First-principles data

We ran r2SCAN on monoclinic Y2O(PO4)F (Cc) and found that its density is 4.91 g/cm³ and its cohesive energy is 6.49 eV/atom.